r2SCAN with spin–orbit coupling run on LiPF6 in R-3 finished: spin splitting of the valence band = 0.00 meV, valence-band spin-splitting strength αv = 0.00 eV Å, magnitude of the conduction-band spin splitting = 0.00 meV, spin-splitting parameter α of the conduction band = 0.00 eV Å
r2SCAN run on La2BaH8 in Immm finished: Vzz at the Ba nucleus = -4.37 ×10²¹ V/m², asymmetry parameter of the electric field gradient at Ba = 0.82, Ba quadrupolar coupling constant CQ (absolute value) = 24.9 MHz, frequency of the uppermost Ba NQR line = 13.8 MHz, Vzz at the La nucleus = -5.73 ×10²¹ V/m², asymmetry parameter of the electric field gradient at La = 0.09
AFQMC on cohesion (against r2SCAN) run on ordered BeTe0.75Se0.25 in P-4m2 finished: AFQMC correction to E_coh = -0.01 eV per atom
r2SCAN run on Bi2PdRuHf2 in I-42d, self-trapped hole (remark: no self-trapped carrier was found) finished: energy gain of the trapped state over the delocalized state = 0.00 eV
PBE0+SOC run on CsGeO6I in P312 (remark: without LO-TO splitting) finished: maximum zone-center phonon frequency (no LO-TO splitting) = 734 cm^-1
r2SCAN+rVV10 run on AlSiSe in R-3m, at 300 K finished: frequency at which the normalised accumulated lattice thermal conductivity for 100 nm crystallites reaches 50% = 101 cm^-1, frequency at which the normalised accumulated lattice thermal conductivity for 100 nm crystallites reaches 90% = 184 cm^-1
r2SCAN run on Bi3Y4 in I-43d finished: DOS near EF (about ±0.4 eV) = 0.936 states/eV per atom
r2SCAN run on ordered Ga0.4Al0.6P0.2As0.8 in Imm2 finished: direction-averaged hole mass mh (harmonic mean) = 0.232 mₑ